Calculated properties

With r2SCAN+rVV10, we obtain for Cs4AuI2Br (P2/m, monoclinic) a Bader partial charge averaged over Cs sites of 0.81 e, a Bader partial charge averaged over Au sites of -0.79 e, a Bader partial charge averaged over I sites of -0.81 e and a Bader partial charge averaged over Br sites of -0.84 e.
With r2SCAN+rVV10 shifted to the HSE06 gap, we obtain for Li2BaTcCl8 (lithium barium technetium chloride) (P-1, triclinic) a zero-frequency electronic refractive index of 1.88, an optical permittivity ε_opt of 3.52, a n at 589 nm of 1.95, a birefringence Δn at long wavelengths of 0.070, a Δn at 589 nm of 0.094 and an Abbe number Vd of 15.
With r²SCAN, we obtain for Y6PtAs2Se3 (C2/m, monoclinic) a spectral position of the reflectivity minimum of 580 nm and a R_min at the reflectivity dip of 21 %.
With r2SCAN+rVV10, we obtain for the SiGe(110)/Ge(110) heterojunction (remark: not checked against measurements) a valence band offset ΔEv (positive if lower in Ge) of -0.39 eV and a conduction band offset ΔEc (positive if lower in Ge) of -0.08 eV.
With r2SCAN+D3(BJ), we obtain for RbBeBr3 (rubidium beryllium bromide) (Cmc2_1, orthorhombic) a directionally averaged hole effective mass (harmonic mean) of 1.571 mₑ.
Calculations on intermetallic TiRhIrGa (I-4m2, tetragonal) with r²SCAN yield a bulk modulus B of 235 GPa.
With r2SCAN+rVV10 with HSE06 band edges, we obtain for the Sr2SnS4(100)/tetragonal GeO2(100) heterojunction a valence band offset ΔEv (positive if lower in GeO2) of 3.41 eV and a conduction band offset ΔEc (positive if lower in GeO2) of 3.25 eV.
Calculations on CaSnF6 (calcium tin fluoride) (P312, trigonal) (at 16 GPa) with optB88-vdW yield a computed minimum direct energy gap of 6.043 eV.
With r2SCAN + SOC, we obtain for electrons in Ag3SbS4 (I-42m) (remark: The undoped crystal's own electrons and holes change the coefficient by 10 μV/K or more up to 10¹⁸ per cm³ at 600 K and up to 10¹⁹ at 900 K, and the second set's often at heavier doping and lower temperature too. Those values hang on the gap, and on giving electrons and holes the same relaxation time. r2SCAN usually makes a gap too narrow. HSE06 gives these bands a gap of 1.16 eV) a Seebeck coefficient at 300 K and a carrier concentration of 1e+18 cm⁻³ of -230 μV K⁻¹, a Seebeck coefficient at 300 K and a carrier concentration of 1e+19 cm⁻³ of -85 μV K⁻¹ and a Seebeck coefficient at 300 K and a carrier concentration of 1e+20 cm⁻³ of -29 μV K⁻¹.
Calculations on the (110) surface of ZrNi2 (Fd-3m) (ending in half a plane of Ni over ZrNi) with r²SCAN yield a mean in-plane tensile surface stress of 1.2 N/m.
Calculations on ScRuB4 (scandium ruthenium boride) (Pbam, orthorhombic) with r²SCAN yield a B–B nearest-neighbor distance of 1.69 Å, a closest Ru–B contact distance of 2.20 Å and a closest Sc–B contact distance of 2.54 Å.
With r2SCAN+rVV10, we obtain for Cr(110) on GaN(11−20) (wurtzite structure) (remark: this method failed its lab check) a work of separation W_sep of 2.75 J/m², a work of adhesion (limited to the metal's work of cohesion) of 2.75 J/m² and an equilibrium contact angle of 97 degrees.
With r²SCAN, we obtain for HfIrAl (P-62m) an asymmetry parameter of the electric field gradient at Hf of 0.13, an EFG Vzz (Al) of 0.90 ×10²¹ V/m² and an asymmetry parameter of the electric field gradient at Al of 0.65.
With r²SCAN, we obtain for LiCa2IrO6 (lithium calcium iridium oxide) (P2_1/c, monoclinic) an atomic volume of 11.4 A^3/atom.
With r²SCAN, we obtain for Li3GeF7 (Cm, monoclinic) a closest Ge–F contact distance of 1.78 Å and a closest Li–F contact distance of 1.79 Å.
With r²SCAN, we obtain for Tl2VF6 (thallium vanadium fluoride) (Fm-3m, cubic) (+1.6% uniaxial strain along [111]) (remark: doubtful: the cells may be in different spin or electronic states, so their differences needn't come from the stated change) a minimum optical phonon frequency ω_min at the Γ point (imaginary modes negative) of -849.9 cm⁻¹.